DFT results

orthorhombic CsBeF$_{3}$ (Pnma, #62) by GGA-PBE → magnetic moment 0.00 μB per formula unit
cubic LiRu$_{4}$Co$_{3}$O$_{12}$ (Im-3, #204) by PBE+U → total spin moment 0.12 μB per formula unit
hexagonal NaMg$_{14}$V (P-6m2, #187) by LDA (VWN) (remark: another spin order may be lower) → net magnetic moment 3.05 μB/formula unit
monoclinic TiTaVCo$_{3}$Sn$_{2}$Bi (Cm, #8) by GGA-PBEsol → total magnetic moment 0.00 μB/formula unit
BaIrO4 (P-1) by r²SCAN (remark: the magnetic order is undecided) → magnetic moment 0.00 μB/formula unit
monoclinic NiV$_{2}$O$_{6}$ (C2/m, #12) by GGA-PBEsol (remark: other calculations of this phase find no net moment) → total magnetic moment 2.00 μB/formula unit
orthorhombic Sc$_{3}$Ir$_{2}$Co (Cmmm, #65) by r²SCAN → magnetic moment 0.33 μB per formula unit
rhombohedral MgLa$_{2}$FeSe$_{6}$ (R-3, #148) by GGA-PBEsol (remark: another spin order may be lower) → magnetic moment 1.44 μB/formula unit
Ca2CuGa2As3 (P-6m2) by r2SCAN+rVV10 → M$_{tot}$ 0.00 μB per formula unit
tetragonal Na$_{3}$Mg$_{2}$Zn$_{2}$Al$_{3}$S$_{10}$ (I-42d, #122) by r²SCAN → total magnetic moment 0.00 μB per formula unit
rhombohedral Ba$_{2}$Mn$_{2}$P$_{2}$O (R-3m, #166) by r²SCAN → magnetic moment 0.00 μB per formula unit
CsGaSn2S6 (P1) by r²SCAN → magnetic moment 0.00 μB/formula unit